Hg2AuAgS2 (P-1) by mBEEF (remark: doubtful: it relaxed to a cell whose proportions differ from the given one's by over 8%) → volume of the conventional unit cell 165.9 Å³, number of atoms in the cell 6
Al2Te5 (I4/m) by r²SCAN+rVV10 → volume of the conventional unit cell 445.6 Å³, number of formula units Z 2